First-principles data

[derived from HSE06, and from the study of self-trapping (r2SCAN, with the carrier's self-interaction removed), with any spin-orbit correction] baddeleyite-type NOTa: computed Eg (incl. any SOC shift) − STH level depth = 2.42 eV